Simulation summary

Within PBEsol+DMFT, MnB2 [P63/mmc] is found to have a Sommerfeld coefficient γ of 11.106 mJ/(mol K²). In experiments on MnB2 (P6/mmm), the Sommerfeld coefficient is 2.799 mJ/(mol K²).
orthorhombic GaHfMn [Amm2] was studied in r2SCAN meta-GGA, where its energy above the convex hull equals 17 meV atom⁻¹, its E_coh per atom equals 4.53 eV/atom, its total DOS at the Fermi energy equals 0.59 per eV per atom, its bare Sommerfeld coefficient equals 4.17 mJ/(mol K²), its ρ_calc equals 10.33 g/cc and its DFT+SOC formation energy equals -0.392 eV/atom.
Heusler Co2FeGe [Fm-3m] was studied in r2SCAN meta-GGA, where its C_V at 50 K equals 12.8 J/(mol K), its C_V at 100 K equals 49.6 J/(mol K), its C_V at 200 K equals 82.0 J/(mol K), its C_V at 298 K equals 91.2 J/(mol K), its C_V at 600 K equals 97.6 J/(mol K) and its C_V at 1000 K equals 98.8 J/(mol K).
Within PBEsol+DMFT, a slab model of the (11-20) surface of AuIn2Ni (t ≈ 8 Å, outermost In atoms replaced with Al) is found to have a Sommerfeld coefficient γ of 4.952 mJ/(mol K²).